Calculated properties

With r2SCAN+D4, we obtain for Cd$_2$TeI$_3$ (No. 14) a total magnetization per formula unit of 0.00 μ_B.
With DFT-PBE, we obtain for Rb2Ti2O5 (C2/m) a total magnetization per formula unit of 0.00 μ_B.
Calculations on CdMn2ZnSe4 (Pm) with DFT-PBE (remark: not the ground state) yield a total magnetization per formula unit of 10.0 μ_B.
Calculations on Fe$_5$PtNi$_2$ (No. 139) with DFT-PBEsol yield a total magnetization per formula unit of 14.67 μ_B.
Calculations on Mn7F16 (C2/m) with r2SCAN+U (remark: the magnetic order is undecided) yield a total magnetization per formula unit of 5.00 μ_B.
With r2SCAN+rVV10, we obtain for TlLaBrCl3 (Pmc21) a total magnetization per formula unit of 0.00 μ_B.
With DFT (r2SCAN), we obtain for FePd$_2$Au$_3$ (No. 2) a total magnetization per formula unit of 0.00 μ_B.
Calculations on Ba$_3$Be$_4$Si$_4$B$_4$O$_{21}$ (No. 7) with DFT (r2SCAN) yield a total magnetization per formula unit of 0.00 μ_B.
With DFT (r2SCAN), we obtain for LiCa2YO4 (Fmm2) a total magnetization per formula unit of 0.00 μ_B.
Calculations on Mg3MnTe4 (I-42m) with DFT (r2SCAN) yield a total magnetization per formula unit of 0.00 μ_B.
With DFT (r2SCAN), we obtain for Sr$_2$FePdO$_6$ (No. 148) a total magnetization per formula unit of 0.00 μ_B.
Calculations on TaFe$_6$Si$_6$ (No. 191) with DFT-PBE (remark: not the ground state) yield a total magnetization per formula unit of 7.31 μ_B.
With r2SCAN+rVV10, we obtain for Li$_2$NbI$_6$ (No. 148) a total magnetization per formula unit of 1.00 μ_B.
Calculations on SrCa$_2$Y$_6$O$_{12}$ (No. 174) with DFT (r2SCAN) yield a total magnetization per formula unit of 0.00 μ_B.
With r2SCAN+U, we obtain for CaMn$_2$O$_5$ (No. 63) a total magnetization per formula unit of 6.0 μ_B.
With DFT (r2SCAN), we obtain for SrTiVO$_5$ (No. 15) a total magnetization per formula unit of 1.00 μ_B.
With DFT (r2SCAN), we obtain for Hg3SeS2 (Cc) a total magnetization per formula unit of 0.00 μ_B.
With r2SCAN+rVV10, we obtain for ZrTiFe$_2$Sb$_2$ (No. 115) (remark: the magnetic order is undecided) a total magnetization per formula unit of 0.00 μ_B.
Calculations on CaPtMnSi$_2$ (No. 119) with optPBE-vdW (remark: another spin order may be lower) yield a total magnetization per formula unit of 1.67 μ_B.
With r2SCAN+rVV10, we obtain for aluminum monoxycarbide (Al$_2$CO) (No. 33) a total magnetization per formula unit of 0.00 μ_B.
Calculations on TaVO$_5$ (No. 9) with r2SCAN+U+rVV10 yield a total magnetization per formula unit of 0.00 μ_B.
With DFT (r2SCAN), we obtain for sodium hexachlorozirconate (Na$_2$ZrCl$_6$) (No. 58) a total magnetization per formula unit of 0.00 μ_B.
Calculations on Ca2Ni3Ru3B4 (Cmmm) with DFT (r2SCAN) yield a total magnetization per formula unit of 0.00 μ_B.
Calculations on Eu$_2$CoSn$_2$O$_7$ (No. 113) with PBE+U (remark: another spin order may be lower) yield a total magnetization per formula unit of 16.97 μ_B.
Calculations on Ta8NiSe (P4/nmm) with r2SCAN+rVV10 yield a total magnetization per formula unit of 0.00 μ_B.
Calculations on NiAuF6 (P-1) with r2SCAN+U yield a total magnetization per formula unit of 1.00 μ_B.
With DFT (r2SCAN), we obtain for AgCdAlTe$_3$ (No. 122) a total magnetization per formula unit of 0.00 μ_B.
Calculations on LiAgGeO$_2$ (No. 82) with DFT (r2SCAN) yield a total magnetization per formula unit of 0.00 μ_B.
With DFT (r2SCAN), we obtain for EuGd₂TlN (No. 123) a total magnetization per formula unit of 0.00 μ_B.
Calculations on Nb$_4$ReN$_3$H$_2$ (No. 187) with DFT (r2SCAN) yield a total magnetization per formula unit of 0.00 μ_B.
With DFT (r2SCAN), we obtain for olivine-type Mg$_2$SnSe$_4$ a total magnetization per formula unit of 0.00 μ_B.
With DFT (LDA), we obtain for HfFe$_6$Ga$_6$ (No. 71) a total magnetization per formula unit of 9.25 μ_B.